Simulation summary

* monoclinic hafnium(IV) oxide (P2₁/c), interstitial Mn diffusion, q=+3, unpaired electrons: 4: HSE06 hybrid DFT energy barrier for migration within the (1 0 0) plane 2.88 eV